Calculated properties

r2SCAN+rVV10 predicts that NH4SbF6 (space group C2/c) has a formation energy relative to the convex hull of 0.0 meV/atom, a cohesion energy of 3.68 eV atom⁻¹, a calculated density of 3.46 g cm⁻³ and a heat of formation with spin-orbit effects included of -1.822 eV atom⁻¹.

r2SCAN meta-GGA gives YNbPd2Sn2 (space group Pmn21) a B0 of 115 GPa.

DFT (PBEsol) gives GaBNP (space group Pmc21) (uniaxial strain ∥ [100]: -2.4%) a strain energy per atom of 6.463 meV/atom and a uniaxial stress σ (positive in tension) of -7.216 GPa.

r2SCAN meta-GGA gives Rb2SrP2O7 (space group C2/c) a mean on-site interatomic force constant (IFC) for Rb of 38 N/m, a mean on-site interatomic force constant (IFC) for Sr of 129 N/m, a mean on-site interatomic force constant (IFC) for P of 1013 N/m and a mean on-site interatomic force constant (IFC) for O of 334 N/m.

r2SCAN+rVV10 shifted to the HSE06 gap predicts that K2Se5S4 (space group P1) has a n (λ = 589 nm, E at 45° to c) of 2.59, a 589 nm refractive index along an indicatrix axis inclined at 30° to a of 3.04 and a refractive index at 589 nm in a direction 42° from the b axis of 3.22.

r2SCAN+D3(BJ)-ATM predicts that BaPBiO6 (space group P312) has a lowest zone-center optical phonon frequency (negative if imaginary) of 95.34 1/cm, an average electronic part of the relative permittivity of 3.945, a mean long-wavelength refractive index of 1.986 and a Δn (ne − no) of -0.340.

r2SCAN meta-GGA gives CaLa3Zn4 (space group P4/mmm) a Ca 3d contribution to N(EF) in states per eV per Ca atom of 0.42, a La 5d contribution to N(EF) in states per eV per La atom of 1.08, a La 4f contribution to N(EF) in states per eV per La atom of 0.12 and a Zn 3d contribution to N(EF) in states per eV per Zn atom of 0.012.

r2SCAN meta-GGA gives V4MoMn3 (space group P4/mmm) a mean atoms-in-molecules (AIM) basin volume for V of 11.5 Å^3, a mean atoms-in-molecules (AIM) basin volume for Mo of 17.8 Å^3 and a mean atoms-in-molecules (AIM) basin volume for Mn of 14.9 Å^3.

r2SCAN+rVV10 with HSE06 band edges predicts that a hexagonal LiPd (10-10)/rhombohedral B (11-20) Schottky contact (remark: this method failed a lab check: a barrier's change between two metals on one substrate) has an n-type Schottky barrier height of 2.02 eV and a p-type Schottky barrier height of 0.0315 eV.

r2SCAN with spin–orbit coupling predicts that BaLaAuTe2S (space group Cmcm) (remark: The undoped crystal's own electrons and holes change the coefficient by 10 μV/K or more up to 10¹⁸ per cm³ at 900 K, and the second set's often at heavier doping and lower temperature too. Those values hang on the gap, and on giving electrons and holes the same relaxation time. r2SCAN usually makes a gap too narrow) has an intrinsic σ/τ at 600 K of 0.00017 ×10¹⁸ per Ω m s and an intrinsic σ/τ at 900 K of 0.0097 ×10¹⁸ per Ω m s.

r2SCAN meta-GGA predicts that Ti2HfIr2CoAl2 (space group P-4m2) has a stiffness matrix element C33 of 210.4 GPa, a stiffness matrix element C44 of 116.7 GPa, a Poisson's ratio νH in the Hill approximation of 0.323, a longitudinal wave speed cL in a polycrystal of 5.189 km/s, a vt (polycrystal) of 2.653 km/s and a Debye temperature ΘD from the average sound velocity of 360.3 K.

HSE06 hybrid DFT gives antisite nitrogen on the germanium sublattice (N_Ge) in MgGeN2 (magnesium germanium nitride) (space group I-42d) a transition level ε(+1/0) measured from the VBM of 2.36 eV, a transition level ε(+1/0) measured down from the CBM of 1.60 eV, a transition level ε(0/-1) measured from the VBM of 3.04 eV and a transition level ε(0/-1) measured down from the CBM of 0.92 eV.

r2SCAN meta-GGA gives MoCoB (space group Pnma) a Re(ε) at 633 nm of 0.28 and an imaginary part of the dielectric constant at a wavelength of 633 nm of 36.

r2SCAN+rVV10 predicts that La2AgBi (space group P4/mmm) has an interband contribution to ε2 at 0.5 eV of 37, an interband contribution to ε2 at 0.75 eV of 38, an interband contribution to ε2 at 1 eV of 34, an interband contribution to ε2 at 1.25 eV of 23, an interband contribution to ε2 at 1.5 eV of 16 and an interband contribution to ε2 at 2 eV of 13.

DFT (PBEsol) gives CaPbHf2O6 (space group Imm2) (remark: doubtful: two programs disagree under PBEsol) a lowest zone-center optical phonon frequency (negative if imaginary) of -46.74 1/cm.

r2SCAN+rVV10 predicts that Ba7BiS5 (space group Cmcm) has an E_form of -2.09 eV atom⁻¹.